First-principles data

Mn₂Ge₂O₇ [No. 12] by r²SCAN+U (remark: elastically unstable) → elastic constant C44 12.8 GPa, elastic constant C55 79.4 GPa, elastic constant C66 -6.6 GPa, elastic constant C15 -7.7 GPa, elastic constant C25 29.2 GPa, elastic constant C35 -8.8 GPa
SrCaSn [No. 62], La_{Sr} by r²SCAN with HSE06 band edges → ε(+/0) − E_v 0.66 eV, E_c − ε(+/0) 0.01 eV
Ba₃NpTi₂O₉ [No. 164] by HSE06 hybrid DFT → computed bandgap 2.5 eV
ZnHfS₃ [No. 148], under 6 GPa by r2SCAN meta-GGA → computed E_g^dir 2.034 eV